First-principles data

According to BLYP, MgLa<sub>2</sub>Ge<sub>2</sub> (#127) has a volume of the conventional unit cell (10 atoms) of 276.0 Å³. At the DFT-r2SCAN level, BaB2C4 (Cmcm) shows a volume of the unit cell (Z = 4) of 375.5 Å³.